DFT results

ZnRh2Sc6 [Immm]
functional: r²SCAN
reflectivity at 450 nm: 50 %
reflectivity at 550 nm: 54 %
reflectivity at 633 nm: 57 %
reflectivity at 650 nm: 57 %

MnMoNbTa [Imm2]
functional: MACE-MPA-0 (machine-learned potential)
mean atomic volume: 15.7 Å³/atom

PtCd2Li3O6 [C2/m]
functional: r²SCAN
Pt spin moment magnitude (with SOC): 0.17 μ_B
net spin moment μS from a spin-orbit calculation: 0.55 μB per formula unit

BiYRb2S4 [P2/m]
functional: r²SCAN+rVV10
Bader volume averaged over Rb sites: 27.3 Å³
Bader volume averaged over Y sites: 14.8 Å³
Bader volume averaged over Bi sites: 22.1 Å³
Bader volume averaged over S sites: 32.5 Å³

SnZnAg2Te2S2 [Fmm2], negative charge carriers (e⁻)
functional: r²SCAN + SOC
remark: The undoped crystal's own electrons and holes change the coefficient by 10 μV/K or more up to 10¹⁹ per cm³ at 300 K, up to 10²⁰ at 600 K and up to 10²⁰ at 900 K, and the second set's often at heavier doping and lower temperature too. Those values, of which some even have their sign reversed, hang on the overlap, and on giving electrons and holes the same relaxation time. r2SCAN can close a real gap. HSE06 gives these bands a gap of 0.24 eV
Seebeck coefficient α for a doping density of 1e+18/cm³ at room temperature: 10 μV/K
Seebeck coefficient α for a doping density of 1e+19/cm³ at room temperature: -26 μV/K
Seebeck coefficient α for a doping density of 1e+20/cm³ at room temperature: -65 μV/K
Seebeck coefficient α for a doping density of 1e+21/cm³ at room temperature: -27 μV/K

HfI2Cl2 [P2/c]
functional: r²SCAN+rVV10 shifted to the HSE06 gap
long-wavelength index of refraction: 2.10
high-frequency relative permittivity: 4.42
589 nm refractive index: 2.23
long-wavelength refractive-index anisotropy: 0.255
birefringence value (Δn) at λ = 589 nm: 0.348
Abbe's number: 11

Ra2TlSbO6 [Fm-3m]
functional: r²SCAN
threshold photon energy ħω_ib for interband absorption: 0.45 eV
total solar absorptance of an opaque surface: 85 %
visible light transmittance of a 10 nm film: 84 %
mean interband ε″ (800–2500 nm): 1.8

Bi2EuS4 [Pnma], (001) surface, outermost layer S, subsurface S and Eu
functional: r²SCAN
Δz of surface S (positive away from the slab center): 0.02 Å

Cd3OsSc4 [P4/mmm]
functional: r²SCAN
worst-axis resistivity scaling figure of merit ρ0 × λ: 14.4 ×10⁻¹⁶ Ω m²

Sc3GaAl [Cmcm]
functional: r²SCAN
remark: metallic, and in good metals electrons carry most of the heat
Pugh ratio (K/G): 1.85
longitudinal sound velocity: 5.82 km/s
shear sound velocity: 3.26 km/s
mean sound speed: 3.63 km/s
θ_Debye: 397 K
minimum phonon thermal conductivity: 0.93 W/m·K

ZnNiPtTi [I-4m2]
functional: SevenNet-0 (machine-learned potential)
remark: doubtful: it relaxed to a cell whose proportions differ from the given one's by over 8%
compression modulus: 161 GPa

Ti2PtGa [P4/mmm]
functional: r²SCAN
3d-projected local density of states at the Fermi level per eV per titanium atom: 0.76
5d-projected local density of states at the Fermi level per eV per platinum atom: 0.24
4s-projected local density of states at the Fermi level per eV per gallium atom: 0.015
4p-projected local density of states at the Fermi level per eV per gallium atom: 0.27